Simulation summary

Within r2SCAN+rVV10, La5S7 [C2/m] is found to have an elastic constant (C11) of 111 GPa, an elastic constant (C12) of 53.8 GPa, an elastic constant (C13) of 56.1 GPa, an elastic constant (C22) of 128 GPa, an elastic constant (C23) of 43.2 GPa and an elastic constant (C33) of 103 GPa.
Sc6Pt5Ga [P2/m] was studied in DFT-r2SCAN, where its elastic constant (C46) equals 0.0 GPa.
Within DFT-r2SCAN, W3Ta4 [Cm, No. 8] is found to have an elastic constant (C44) of 74.5 GPa, an elastic constant (C55) of 89.3 GPa, an elastic constant (C66) of 80.5 GPa, an elastic constant (C15) of 3.1 GPa, an elastic constant (C25) of -5.3 GPa and an elastic constant (C35) of 9.0 GPa.
SrGeV2O8 [P-3] was studied in DFT-r2SCAN, where its elastic constant (C15) equals 3.5 GPa.
MgTiSiO5 [Cc] was studied in DFT-r2SCAN, where its elastic constant (C11) equals 171 GPa, its elastic constant (C12) equals 85.5 GPa, its elastic constant (C13) equals 66.4 GPa, its elastic constant (C22) equals 305 GPa, its elastic constant (C23) equals 92.0 GPa and its elastic constant (C33) equals 149 GPa.
TiO [P1, No. 1] was studied in r2SCAN+U, where its elastic constant (C11) equals 268 GPa, its elastic constant (C12) equals 96.6 GPa, its elastic constant (C13) equals 84.5 GPa, its elastic constant (C22) equals 275 GPa, its elastic constant (C23) equals 85.5 GPa and its elastic constant (C33) equals 255 GPa.
Within r2SCAN+rVV10, C10H9BrCuNS [P-1, No. 2] is found to have an elastic constant (C45) of 1.0 GPa, an elastic constant (C46) of 1.1 GPa and an elastic constant (C56) of -1.3 GPa.
ZnBa2Ge3 [P63/mmc, No. 194] was studied in DFT-r2SCAN, where its elastic constant (C11) equals 87.1 GPa, its elastic constant (C12) equals 29.0 GPa, its elastic constant (C13) equals 29.1 GPa, its elastic constant (C33) equals 74.8 GPa and its elastic constant (C44) equals 36.0 GPa.
Within DFT-r2SCAN, Ag4TeSe2 [P1] is found to have an elastic constant (C45) of 3.4 GPa, an elastic constant (C46) of 0.5 GPa and an elastic constant (C56) of -0.8 GPa.
AuPd2Fe2 [C2/m, No. 12] was studied in DFT-r2SCAN, where its elastic constant (C11) equals 229 GPa, its elastic constant (C12) equals 159 GPa, its elastic constant (C13) equals 113 GPa, its elastic constant (C22) equals 241 GPa, its elastic constant (C23) equals 116 GPa and its elastic constant (C33) equals 280 GPa.
CdS [R3m, No. 160] was studied in r2SCAN+rVV10 and r2SCAN, where its elastic constant (C11) equals 86.1 GPa, its elastic constant (C12) equals 55.2 GPa, its elastic constant (C13) equals 47.7 GPa, its elastic constant (C33) equals 94.8 GPa, its elastic constant (C44) equals 13.7 GPa and its elastic constant (C14) equals 2.5 GPa.
VCu2KSe4 [Ama2, No. 40] was studied in DFT-r2SCAN, where its elastic constant (C11) equals 39.2 GPa, its elastic constant (C12) equals 13.9 GPa, its elastic constant (C13) equals 11.1 GPa, its elastic constant (C22) equals 33.0 GPa, its elastic constant (C23) equals 15.2 GPa and its elastic constant (C33) equals 70.9 GPa.
Mo8Zr3Sc [R3m, No. 160] was studied in DFT-r2SCAN, where its elastic constant (C11) equals 277 GPa, its elastic constant (C12) equals 149 GPa, its elastic constant (C13) equals 145 GPa, its elastic constant (C33) equals 280 GPa, its elastic constant (C44) equals 58.7 GPa and its elastic constant (C14) equals -6.3 GPa.
Within DFT-r2SCAN, TlBSe3 [Cc] is found to have an elastic constant (C11) of 33.8 GPa, an elastic constant (C12) of 17.2 GPa, an elastic constant (C13) of 14.9 GPa, an elastic constant (C22) of 28.2 GPa, an elastic constant (C23) of 5.3 GPa and an elastic constant (C33) of 75.0 GPa.
Within r2SCAN+U+rVV10, C2H9Cl2NNiO4 [P21] is found to have an elastic constant (C11) of 40.8 GPa, an elastic constant (C12) of 21.9 GPa, an elastic constant (C13) of 21.9 GPa, an elastic constant (C22) of 52.9 GPa, an elastic constant (C23) of 22.2 GPa and an elastic constant (C33) of 55.7 GPa.
GaCuTeSe [I212121, No. 24] was studied in r2SCAN+rVV10, where its elastic constant (C11) equals 89.6 GPa, its elastic constant (C12) equals 51.9 GPa, its elastic constant (C13) equals 51.3 GPa, its elastic constant (C22) equals 88.5 GPa, its elastic constant (C23) equals 52.1 GPa and its elastic constant (C33) equals 88.4 GPa.
Within r2SCAN+rVV10, TaSe3 [P21/m, No. 11] is found to have an elastic constant (C11) of 166 GPa, an elastic constant (C12) of 27.7 GPa, an elastic constant (C13) of 17.6 GPa, an elastic constant (C22) of 181 GPa, an elastic constant (C23) of 20.7 GPa and an elastic constant (C33) of 65.3 GPa.
Within DFT-r2SCAN, Mn3Ag2Sr4O8Se2 [I4/mmm, No. 139] is found to have an elastic constant (C11) of 176 GPa, an elastic constant (C12) of 99.8 GPa, an elastic constant (C13) of 70.7 GPa, an elastic constant (C33) of 129 GPa, an elastic constant (C44) of 55.3 GPa and an elastic constant (C66) of 91.7 GPa.
weberite-type NbLa3O7 [Pnma, No. 62] was studied in DFT-r2SCAN, where its elastic constant (C44) equals 60.1 GPa, its elastic constant (C55) equals 57.3 GPa and its elastic constant (C66) equals 87.1 GPa.
C13H13ClN4O [P-1, No. 2] was studied in r2SCAN+rVV10, where its elastic constant (C24) equals -6.6 GPa, its elastic constant (C25) equals -0.4 GPa, its elastic constant (C26) equals 2.3 GPa, its elastic constant (C34) equals -0.1 GPa, its elastic constant (C35) equals -1.7 GPa and its elastic constant (C36) equals 0.4 GPa.
Within DFT-r2SCAN, PdAg3F6 [P21/c, No. 14] is found to have an elastic constant (C44) of 10.3 GPa, an elastic constant (C55) of 7.4 GPa, an elastic constant (C66) of 11.9 GPa, an elastic constant (C15) of -3.6 GPa, an elastic constant (C25) of -4.4 GPa and an elastic constant (C35) of 4.0 GPa.
Sc6MnSb2 [P-62m] was studied in DFT-r2SCAN, where its elastic constant (C11) equals 131 GPa, its elastic constant (C12) equals 43.6 GPa, its elastic constant (C13) equals 46.9 GPa, its elastic constant (C33) equals 85.2 GPa and its elastic constant (C44) equals 53.7 GPa.
Within DFT-r2SCAN, Ga2Zn2Ca2Ba [R-3m, No. 166] is found to have an elastic constant (C11) of 80.9 GPa, an elastic constant (C12) of 20.3 GPa, an elastic constant (C13) of 22.7 GPa, an elastic constant (C33) of 35.3 GPa, an elastic constant (C44) of 22.5 GPa and an elastic constant (C14) of 3.2 GPa.
Within DFT-r2SCAN, metanatrolite (Na2Al2Si3O10) [C2] is found to have an elastic constant (C44) of 35.1 GPa, an elastic constant (C55) of 41.7 GPa, an elastic constant (C66) of 32.6 GPa, an elastic constant (C15) of -3.0 GPa, an elastic constant (C25) of 2.9 GPa and an elastic constant (C35) of 1.6 GPa.